Task: estimate the DFT-PBEsol result for full-Heusler HfNi2Sn (space group Fm-3m).
Answer: volume of the conventional unit cell 237.5 Å³ and number of formula units Z 4